Simulation summary

We ran DFT (r2SCAN) on CaLuRhPt (F-43m, #216) and found that its volumetric mass density is 10.98 g/cm3, its cohesive energy per atom is 5.28 eV per atom and its Fermi-level density of states is 0.41 per eV per atom.